DFT results

compound & symmetry & case & theory & remark & result \\
\hline
MgO & - & F-Sc pair (FO–ScMg) & HSE06 hybrid DFT & - & (+1/+2) CTL above the VBM 5.53 eV; (+1/+2) CTL below the CBM 1.01 eV; (0/+1) CTL above the VBM 6.38 eV; (0/+1) CTL below the CBM 0.16 eV \\
C3N6Sc2 & R-3c & N-site Si (SiN) & HSE06 hybrid DFT & further charges may be stable & (+1/+3) CTL above the VBM 2.40 eV; (+1/+3) CTL below the CBM 2.27 eV; (0/+1) CTL above the VBM 2.81 eV; (0/+1) CTL below the CBM 1.86 eV; (-1/0) CTL above the VBM 3.07 eV; (-1/0) CTL below the CBM 1.60 eV \\
Bi2O5Si & Cmc2_1 & vacancy on the O sublattice (VO), on the 8b lattice site at 0.25, 0.49, 0.22 & HSE06 hybrid DFT & further charges may be stable & (0/+2) CTL above the VBM 2.58 eV; (0/+2) CTL below the CBM 1.45 eV \\
rutile GeO2 & P4_2/mnm & F-N pair (FO–NO) & r2SCAN meta-GGA & - & (0/+1) CTL above the VBM 0.87 eV \\
hexagonal Dy2O3 & - & O-site N (NO), on the 1a site, fractional coordinates 0, 0, 0 & r2SCAN with HSE06 band edges & 4f levels left out & (-1/0) CTL above the VBM 2.10 eV; (-1/0) CTL below the CBM 3.65 eV \\
FMgSbSr & P4/nmm & H at an interstitial site (H(i)) & r2SCAN with HSE06 band edges & - & (-1/+1) CTL above the VBM 0.61 eV; (-1/+1) CTL below the CBM 1.07 eV \\
alpha-Bi2O3 & - & Bi-site Zr (ZrBi), crystallographic site 4e, x/a = 0.46, y/b = 0.54, z/c = 0.72 & HSE06 hybrid DFT & further charges may be stable & (-1/+1) CTL above the VBM 2.78 eV; (-1/+1) CTL below the CBM 0.59 eV \\
C18H12Lu2O14 & P-1 & C vacancy, site 2i at 0.13 0.45 0.08 & DD-RSH-CAM & further charges may be stable & (0/+1) CTL above the VBM 1.04 eV; (0/+1) CTL below the CBM 4.85 eV; (-1/0) CTL above the VBM 5.48 eV; (-1/0) CTL below the CBM 0.41 eV \\